DFT results

At the r²SCAN+rVV10 level, fcc Cu(100) on cubic ZnS(100) (remark: this method failed a lab check: work of separation) shows a work of separation of 1.59 J/m².
According to PBEsol, Ag4 Hf1 Sc1 (P4/mmm) has a resistivity at 300 K of 31.3 μΩ cm.
At the r2SCAN level, Ga4 Ir5 La2 (Fmmm) shows an interband ε2 (3 eV) of 11 and an interband ε2 (5 eV) of 6.8.
According to EAM (force field), Cu6 Ni5 (C2/m) has a lowest optical phonon at the zone centre (negative if imaginary) of 121.0 cm⁻¹.
At the HSE06, as a correction to r²SCAN level, the (10-10) surface of SrAl2O4 (P63) (remark: a learned potential puts a cut that couldn't be used 0.19 J/m² lower) shows a surface ionisation energy by HSE06 of 7.23 eV and a surface electron affinity by HSE06 of 1.40 eV.
At the HSE06 level, a lutetium interstitial (Lu_i) in B5 Lu3 O12 (Pmna) shows a transition level above valence band (0/-1) of 6.92 eV and a transition level below conduction band (0/-1) of 0.25 eV.
At the r²SCAN with HSE06 band edges level, V on Mg's site in MgB2C2 (Cmce) (site 8d at 0.15 0 0, in the growth that favours it most) shows a formation energy with Fermi level at valence band top (charge +3) of 1.32 eV, a formation energy with Fermi level at valence band top (charge +2) of 0.68 eV, a formation energy with Fermi level at valence band top (charge +1) of 0.68 eV, a formation energy with Fermi level at valence band top (charge 0) of 1.14 eV, a formation energy with Fermi level at valence band top (charge -1) of 3.00 eV and a formation energy with Fermi level at valence band top (charge -2) of 5.19 eV.
According to EAM (force field), Ti2Fe7 (Fmmm) has a volume of 12.9 Å³ per atom.
According to r²SCAN+U, Ca1 Cl6 In1 Pu1 (P-31c) has an energy above hull of 32 meV/atom and a density of 3.41 g/cm³.
At the r2SCAN level, Lu(CO3)(OH) (P212121) shows a field gradient Vzz (Lu) of -24.4 ×10²¹ V/m², a field gradient's asymmetry (Lu) of 0.35, a quadrupole coupling size (Lu) of 2056 MHz, a highest NQR line (Lu) of 435 MHz, a field gradient Vzz (H) of 4.14 ×10²¹ V/m² and a field gradient's asymmetry (H) of 0.04.
At the r²SCAN+rVV10 with HSE06 band edges level, silicon incorporated on the nitrogen sublattice (Si_N) in C14H10N6S4Zn (P21212) (4c site (0.17, 0.29, 0.94), in equilibrium with the host's decomposition products) (remark: further charges may be stable) shows a formation energy with Fermi level in mid gap of 4.43 eV.
According to r²SCAN+rVV10, niobium(IV) oxide(1 0 0) (I41/a) has a surface energy of 1.50 J/m².